r2SCAN meta-GGA gives P4 Pd2 Sr3 (C2/m, No. 12) a resistivity times mean free path along worst axis of 75.9 ×10⁻¹⁶ Ω m². r2SCAN meta-GGA predicts that Ba1 In3 Pd1 (Cmcm, No. 63) has a resistivity times mean free path along worst axis of 29.7 ×10⁻¹⁶ Ω m². r2SCAN meta-GGA predicts that CaCu8Sb4 (I4/m) has a resistivity times mean free path along worst axis of 32.6 ×10⁻¹⁶ Ω m². r2SCAN+rVV10 gives Au1 La4 S2 Se1 (P2/m, No. 10) a resistivity times mean free path along worst axis of 28.9 ×10⁻¹⁶ Ω m². r2SCAN meta-GGA gives Ag2 Ca3 Mg9 (Immm, No. 71) a resistivity times mean free path along worst axis of 14.8 ×10⁻¹⁶ Ω m². r2SCAN meta-GGA predicts that Pu (P21/m, No. 11) has a resistivity times mean free path along worst axis of 23.3 ×10⁻¹⁶ Ω m². r2SCAN meta-GGA predicts that Bi1 O6 Pt1 Sr1 (P312, No. 149) has a resistivity times mean free path along worst axis of 83.5 ×10⁻¹⁶ Ω m² and a spin polarisation of current of -100 %. r2SCAN meta-GGA predicts that Au5 Ca4 Si2 (P2/m, No. 10) has a resistivity times mean free path along worst axis of 27.7 ×10⁻¹⁶ Ω m². r2SCAN meta-GGA predicts that La2 Rh3 Ru1 Sb4 (P-4m2, No. 115) has a resistivity times mean free path along worst axis of 41.2 ×10⁻¹⁶ Ω m². r2SCAN meta-GGA gives Ga5 Hf1 Mn1 (P4/mmm, No. 123) a resistivity times mean free path along worst axis of 31.2 ×10⁻¹⁶ Ω m². r2SCAN meta-GGA predicts that Al2 Nb6 Ni1 (P-62m, No. 189) has a resistivity times mean free path along worst axis of 30.8 ×10⁻¹⁶ Ω m². r2SCAN meta-GGA predicts that Ca1 Cu1 Rh1 (Imma, No. 74) has a resistivity times mean free path along worst axis of 17.9 ×10⁻¹⁶ Ω m². r2SCAN meta-GGA predicts that Bi2 Ca1 Pd6 (P-3m1, No. 164) has a resistivity times mean free path along worst axis of 18.5 ×10⁻¹⁶ Ω m². r2SCAN+rVV10 predicts that Bi3 Ga1 Mg6 (Pbam, No. 55) has a resistivity times mean free path along worst axis of 167 ×10⁻¹⁶ Ω m². r2SCAN meta-GGA predicts that Mn3 S8 Zr3 (R-3m, No. 166) has a resistivity times mean free path along worst axis of 84.2 ×10⁻¹⁶ Ω m² and a spin polarisation of current of -16 %. r2SCAN meta-GGA predicts that Ag1 Ir2 Y5 (I4/mcm, No. 140) has a resistivity times mean free path along worst axis of 33.0 ×10⁻¹⁶ Ω m². r2SCAN meta-GGA predicts that Ca1 Pd1 Y1 Zn1 (Amm2, No. 38) has a resistivity times mean free path along worst axis of 18.9 ×10⁻¹⁶ Ω m². r2SCAN meta-GGA gives Al1 Ir1 Si1 (Pmn21, No. 31) a resistivity times mean free path along worst axis of 29.9 ×10⁻¹⁶ Ω m². r2SCAN meta-GGA gives HfVInC (P-6m2) a resistivity times mean free path along worst axis of 137 ×10⁻¹⁶ Ω m². r2SCAN meta-GGA predicts that Eu3 Ga8 (Immm, No. 71) has a resistivity times mean free path along worst axis of 53.9 ×10⁻¹⁶ Ω m² and a spin polarisation of current of -24 %. r2SCAN meta-GGA gives LaIrSn3 (I4mm) a resistivity times mean free path along worst axis of 31.7 ×10⁻¹⁶ Ω m². r2SCAN meta-GGA gives Cu2 Mg1 Pd5 (I4/mmm, No. 139) a resistivity times mean free path along worst axis of 11.8 ×10⁻¹⁶ Ω m². r2SCAN meta-GGA gives Hf4RhPd (Cmmm) a resistivity times mean free path along worst axis of 13.1 ×10⁻¹⁶ Ω m².